DFT results

crystal, space group, theory, remark, result
monoclinic CuGaSeTe, Cc, r²SCAN+rVV10 and r²SCAN, -, average electronic dielectric constant 10.65
monoclinic S6SnTiZr, Cm, rVV10, -, E_form -1.2 eV atom⁻¹
cubic BiLaNi, F-43m, r²SCAN, -, K/G 1.91; longitudinal wave velocity 3.81 km s⁻¹; transverse acoustic velocity 2.12 km s⁻¹; mean sound speed 2.36 km s⁻¹; Debye temperature 240 K; lower limit of lattice thermal conductivity 0.52 W m-1 K-1
HfO2(010) (Pbca) covered by cubic LiZn(111), -, r²SCAN+rVV10, this method failed a lab check: work of separation, work of separation 1.28 J m-2
orthorhombic InN4Sc2Y, Pmmm, TASK, doubtful, directionally averaged hole effective mass (harmonic mean) 0.573 m_e
orthorhombic C2CoLa, Amm2, r²SCAN, -, interband imaginary permittivity ε″ at 3 eV 11; interband imaginary permittivity ε″ at 5 eV 6.9
PdAuGa2, C2/m, r²SCAN, -, interband imaginary permittivity ε″ at 0.5 eV 52; interband imaginary permittivity ε″ at 0.75 eV 28; interband imaginary permittivity ε″ at 1 eV 14; interband imaginary permittivity ε″ at 1.25 eV 11; interband imaginary permittivity ε″ at 1.5 eV 9.9; interband imaginary permittivity ε″ at 2 eV 9.1
amorphous aluminum tantalum hafnium oxide (Al0.37Ta0.35Hf0.28O1.99), -, r²SCAN+rVV10, a learned potential made the glass, harmonic lattice specific heat CV at 500 K 0.416 J/(g K); harmonic lattice specific heat CV at 600 K 0.434 J/(g K)
tetragonal Au6TiZn, P4/mmm, r²SCAN, doubtful: it relaxed to a cell whose proportions differ from the given one's by over 8%, magnetic moment 0.2 μ_B/atom
orthorhombic ClCrO, Pmmn, r²SCAN+U+rVV10, -, gravimetric heat capacity at constant volume (298 K) 0.570 J/(g K)
MoPtNi2, Pmm2, HSE12s, -, density of states within about 0.2 eV of the Fermi energy 0.435 states/eV per atom; average vF 5.595 10⁵ m/s
orthorhombic Ba2InS5Ti, Cmc21, r²SCAN+rVV10, -, B0 49 GPa